Formula & Space group & Theory & ε∞ & ε_ion & n & Optical anisotropy Δn & Optical reflectivity at photon energies below Eg & High-frequency polarizability α∞ [Å³ per formula unit] & expt. \\
\hline
mercurous sulfate & P2/c, monoclinic & r2SCAN and r2SCAN+rVV10 & 3.86 & 7.48 & 1.97 & 0.382 & 0.106 & 13.4 & refractive index = 1.81 (at 589 nm, middle principal value) \\